Formula, Symmetry, Case, Method, Result
C16H10Br2F4N2, P-1, -, r2SCAN+rVV10, m_e* 8.50 m_e
Zr3SiC, Cmcm, "neutral vacant Zr site (Va_Zr), Wyckoff site 8f, x = 0, y = 0.37, z = 0.05, Zr-rich chemical potential", DFT (r2SCAN), formation energy before relaxation 5.03 eV